Within Eliashberg theory (on r2SCAN's linear response, with PBEsol's spin-orbit correction), AlB2-type tantalum diboride (No. 191) is found to have a r2SCAN electronic specific heat coefficient γ, including any spin-orbit correction of 4.65 mJ/(mol K²), a r2SCAN superconducting critical temperature from the anisotropic Eliashberg equations with any spin–orbit coupling (SOC) correction applied of 15.6 K, an EPC constant λ of 1.14, an isotropic Eliashberg T$_c$ of 15.0 K, a r2SCAN pairing gap variation over the Fermi surface, with spin-orbit correction if any of 43 % and a London magnetic penetration depth of the defect-free crystal (r2SCAN plus any SOC correction) of 32 nm. SrAuGa (No. 44) was studied in Eliashberg theory (on r2SCAN's linear response, with PBEsol's spin-orbit correction), where its r2SCAN electronic specific heat coefficient γ, including any spin-orbit correction equals 5.08 mJ/(mol K²), its r2SCAN superconducting critical temperature from the anisotropic Eliashberg equations with any spin–orbit coupling (SOC) correction applied equals 0.4 K, its λ$_{ep}$ (r2SCAN, with any SOC correction) equals 0.45, its r2SCAN superconducting transition temperature from isotropic Eliashberg theory including any spin-orbit correction equals 0.4 K, its London magnetic penetration depth of the defect-free crystal (r2SCAN plus any SOC correction) equals 67 nm and its coherence length ξ of the defect-free superconductor from r2SCAN, with any correction for spin-orbit interaction equals 1193 nm. Within r2SCAN with the coupling to phonons, CaMg$_4$Cu$_2$ (No. 136) is found to have a r2SCAN electronic specific heat coefficient γ, including any spin-orbit correction of 7.52 mJ/(mol K²). Within Eliashberg theory (on r2SCAN's linear response, with PBEsol's spin-orbit correction), BaSrPtZn (No. 160) is found to have a r2SCAN electronic specific heat coefficient γ, including any spin-orbit correction of 6.09 mJ/(mol K²), a r2SCAN superconducting critical temperature from the anisotropic Eliashberg equations with any spin–orbit coupling (SOC) correction applied of 0.0 K, a λ$_{ep}$ (r2SCAN, with any SOC correction) of 0.22, a r2SCAN superconducting transition temperature from isotropic Eliashberg theory including any spin-orbit correction of 0.0 K, an electron–phonon coupling constant times mean square phonon energy of 23.2 meV² and a logarithmic average phonon frequency ω$_{log}$ in r2SCAN, including any spin-orbit correction of 7.8 meV. Within r2SCAN with the coupling to phonons, Ca$_3$YCuSi$_7$ (No. 187) (spin-orbit: if heavy) is found to have a r2SCAN electronic specific heat coefficient γ, including any spin-orbit correction of 18.48 mJ/(mol K²). Within Eliashberg theory (on r2SCAN's linear response, with PBEsol's spin-orbit correction), SrPtIn$_4$ (No. 63) is found to have a r2SCAN electronic specific heat coefficient γ, including any spin-orbit correction of 6.84 mJ/(mol K²), a r2SCAN superconducting critical temperature from the anisotropic Eliashberg equations with any spin–orbit coupling (SOC) correction applied of 0.2 K, a λ$_{ep}$ (r2SCAN, with any SOC correction) of 0.41, a r2SCAN superconducting transition temperature from isotropic Eliashberg theory including any spin-orbit correction of 0.2 K, a London magnetic penetration depth of the defect-free crystal (r2SCAN plus any SOC correction) of 52 nm and a coherence length ξ of the defect-free superconductor from r2SCAN, with any correction for spin-orbit interaction of 3473 nm. ThRh$_2$Au (No. 123) was studied in Eliashberg theory (on r2SCAN's linear response, with PBEsol's spin-orbit correction), where its r2SCAN electronic specific heat coefficient γ, including any spin-orbit correction equals 7.03 mJ/(mol K²), its r2SCAN superconducting critical temperature from the anisotropic Eliashberg equations with any spin–orbit coupling (SOC) correction applied equals 0.0 K, its λ$_{ep}$ (r2SCAN, with any SOC correction) equals 0.26, its r2SCAN superconducting transition temperature from isotropic Eliashberg theory including any spin-orbit correction equals 0.0 K, its electron–phonon coupling constant times mean square phonon energy equals 45.7 meV² and its logarithmic average phonon frequency ω$_{log}$ in r2SCAN, including any spin-orbit correction equals 11.9 meV. antiperovskite Ni$_3$InN (spin-orbit: if heavy) was studied in r2SCAN with the coupling to phonons, where its r2SCAN electronic specific heat coefficient γ, including any spin-orbit correction equals 4.29 mJ/(mol K²). Within r2SCAN with the coupling to phonons, Ti$_4$ON$_3$ (No. 221) is found to have a r2SCAN electronic specific heat coefficient γ, including any spin-orbit correction of 19.45 mJ/(mol K²). Within r2SCAN with the coupling to phonons, Ti$_4$CN$_3$ (No. 221) is found to have a r2SCAN electronic specific heat coefficient γ, including any spin-orbit correction of 10.71 mJ/(mol K²).